Simulation summary

Calculations on AgAlPbSe4 in I-4 with r2SCAN yield a cell volume V of 396.8 Å³ and a number of atoms in the cell of 14.
Calculations on Na2CoC2O6 in P-1 with PBE+U yield a cell volume V (Z = 1) of 119.6 Å³.
With r2SCAN, we obtain for Mg4B6O12Te in I-43m a cell volume V (Z = 2) of 476.1 Å³.
Calculations on Ba2AuI5 in C2/m with HSE06 yield a cell volume V of 809.0 Å³, a number of formula units Z of 2 and a volume per atom of 50.56 Å³.
Calculations on Pb2Zn5S4Se3 in R3m with PET-MAD-S 1.6 (machine-learned potential) yield a cell volume V (hexagonal axes) of 1028 Å³, a number of formula units Z of 3 and a volume per atom of 24.47 Å³.
With r2SCAN, we obtain for Sc5AuGa2 in I4/mcm a cell volume V (Z = 4) of 668.2 Å³ and a volume per atom of 20.88 Å³.
With PBE, we obtain for Be2Au2Cr3O12 in C2 a cell volume V of 660.8 Å³ and a number of formula units Z of 2.
With r2SCAN, we obtain for Hf6PtSn in P3 a cell volume V (Z = 3) of 490.1 Å³.
Calculations on W4Co11Al5 in I4/m with r2SCAN yield a cell volume V of 493.6 Å³ and a number of atoms in the cell of 40.
With AM05, we obtain for Na2SrSe2 in P-3m1 a cell volume V (5 atoms) of 138.7 Å³.
With r2SCAN+rVV10, we obtain for MnFeAl4 in P4/mmm a cell volume V (Z = 1) of 79.38 Å³ and a volume per atom of 13.23 Å³.
With PET-OMat-S (machine-learned potential), we obtain for CuNiZn2 in P4/mmm a cell volume V of 49.78 Å³ and a number of atoms in the cell of 4.
With SCAN+rVV10, we obtain for CdSn2I6 in C2/m a cell volume V of 712.6 Å³ and a number of atoms in the cell of 18.
With PBEsol, we obtain for Al2STe2 in Imm2 a cell volume V (10 atoms) of 284.5 Å³.
With r2SCAN+rVV10, we obtain for K2SiO3 in C2/m a cell volume V of 403.4 Å³ and a number of formula units Z of 4.
Calculations on PNH3Cl3 in Cm with r2SCAN+D4 yield a cell volume V (16 atoms) of 281.8 Å³.
With r2SCAN+U, we obtain for Mn2SnV3(PO4)6 in P1 a cell volume V of 447.5 Å³ and a number of formula units Z of 1.
Calculations on Pb3SeO6 in Cmcm with rVV10 yield a cell volume V (Z = 4) of 781.8 Å³.
Calculations on rutile-type OsO2 with LDA yield a cell volume V (Z = 2) of 62.82 Å³ and a volume per atom of 10.47 Å³.
With r2SCAN+rVV10, we obtain for TlAl2AsS2 in P-4m2 a cell volume V (6 atoms) of 137.9 Å³.
With PET-OMAD-S (machine-learned potential), we obtain for Ag3Cu2NiIn2 in R3m a cell volume V (hexagonal axes, 24 atoms) of 372.8 Å³ and a volume per atom of 15.53 Å³.
Calculations on RhAl3 in Cmcm with PBEsol yield a cell volume V (Z = 4) of 237.3 Å³.
Calculations on Ta4In in R-3m with r2SCAN yield a cell volume V (hexagonal axes) of 279.9 Å³ and a number of atoms in the cell of 15.
With PET-OMAD-S (machine-learned potential), we obtain for chalcopyrite MgSnAs2 in I-42d a cell volume V (Z = 4) of 441.2 Å³.
With vdW-DF3-opt2, we obtain for ordered Sn0.5Ge0.5O2 in Cmmm a cell volume V (12 atoms) of 131.4 Å³.
With r2SCAN+rVV10, we obtain for TiNiSi-type LaPtSn a cell volume V of 286.1 Å³ and a number of formula units Z of 4.
With r2SCAN, we obtain for MgCdS2 in Pmc21 a cell volume V of 191.7 Å³ and a number of formula units Z of 2.
Calculations on ScHfAsP in P4/nmm with r2SCAN+rVV10 yield a cell volume V (8 atoms) of 151.0 Å³ and a volume per atom of 18.87 Å³.
With r2SCAN+rVV10, we obtain for MgP2O4F4 in C2/c a cell volume V (44 atoms) of 525.4 Å³.
With r2SCAN, we obtain for HfW2MoO8 in P2/m a cell volume V of 138.4 Å³ and a number of atoms in the cell of 12.
With rVV10, we obtain for urea (CH4N2O) in P-421m a cell volume V (16 atoms) of 141.8 Å³.
With HSE06, we obtain for LaPd3Ge in Imma a cell volume V (20 atoms) of 400.7 Å³ and a volume per atom of 20.03 Å³.